Calculated properties

Within PET-OMat-S (machine-learned potential), SnGeSSe (space group R3m) is found to have a unit cell volume (hexagonal axes, 12 atoms) of 296.6 Å³.
TaNi2Si2 (space group I4/mmm) was studied in r2SCAN+rVV10, where its unit cell volume (Z = 2) equals 125.7 Å³.
Within DFT (LDA), rock-salt magnesium sulphide (space group Fm-3m) is found to have a cell volume of 138.0 Å³ and a number of atoms in the cell of 8.
Within DFT (LDA), LiSnN (space group P63mc) is found to have a volume of the conventional unit cell of 86.22 Å³, a number of formula units Z of 2 and a volume per atom of 14.37 Å³.
GaAl5P3As3 (space group P3m1) was studied in rev-vdW-DF2, where its unit cell volume (Z = 1) equals 266.0 Å³.
Within r2SCAN+U, cesium superoxide (space group Immm) is found to have a volume of the conventional unit cell of 140.8 Å³ and a number of formula units Z of 2.
Within DFT-PBE, cubic aluminum arsenide is found to have a volume of the unit cell of 188.7 Å³ and a number of formula units Z of 4.
Within r2SCAN+rVV10, BaLu2Hf4S12 (space group P-1) is found to have a volume of the unit cell (19 atoms) of 477.5 Å³.
BaSbO2Cl (space group Cmcm) was studied in HSE06+D3, where its conventional cell volume (Z = 4) equals 399.6 Å³.
SrBeGeO4 (space group P63) was studied in DFT-HSE06, where its volume of the conventional unit cell equals 180.6 Å³, its number of atoms in the cell equals 14 and its volume per atom equals 12.90 Å³.
Within r2SCAN+D3(BJ), 1T-niobium diselenide (space group P-3m1) is found to have a unit cell volume (Z = 1) of 65.46 Å³.
Ru2Ge (space group Pnma) was studied in DFT-r2SCAN, where its unit-cell volume equals 165.0 Å³ and its number of atoms in the cell equals 12.